r²SCAN+rVV10 predicts that MgSiF₆·6H₂O in P2₁/c, monoclinic has an electron density of states mass of 0.57 m_e, an effective density of conduction states at 300 K of 1.1e+19 per cm³, a distance to the next conduction band of 1.59 eV, a hole mass of 18 m_e, a hole density of states mass of 17 m_e and an effective density of valence states at 300 K of 1.7e+21 per cm³.